First-principles data

triclinic C7H5N3S2 (No. 1) by PBE+D3 -> unit-cell volume (17 atoms) 229.7 Å³
rhombohedral Sr3Bi2Se4Te2 (No. 166) by rVV10 -> unit cell volume (hexagonal axes, Z = 3) 1076 Å³
trigonal SiGe (No. 156) by MACE-MPA-0 (machine-learned potential) -> unit cell volume 130.6 Å³, number of formula units Z 3
tetragonal intermetallic AuAg4 (No. 87) by EAM (force field) -> unit cell volume (Z = 2) 168.9 Å³
SrSiN2 (Cmce) by r²SCAN -> cell volume 439.4 Å³, number of atoms in the cell 32
Sr2NbTiO6 (P4/mmm) by PBE -> cell volume 128.6 Å³, number of atoms in the cell 10, volume per atom 12.86 Å³
monoclinic intermetallic La3Ru2Ga2 (No. 11) by r²SCAN -> volume of the conventional unit cell 987.0 Å³, number of formula units Z 6
monoclinic barium silver silicide Ba3Ag2Si4 (No. 12) by r²SCAN -> conventional cell volume (Z = 2) 490.1 Å³, volume per atom 27.23 Å³
tetragonal Ca2CuO2Br2 (No. 139) by r²SCAN+rVV10 -> unit-cell volume 254.2 Å³, number of formula units Z 2
monoclinic InGa2BSb4 (No. 6) by MACE-MPA-0 (machine-learned potential) -> unit cell volume (8 atoms) 226.3 Å³
orthorhombic strontium copper phosphide SrCuP3 (No. 19) by r²SCAN -> cell volume 394.8 Å³, number of atoms in the cell 20
hexagonal intermetallic Y3CuIn2Al3 (No. 189) by HSE06 -> conventional cell volume (Z = 1) 196.5 Å³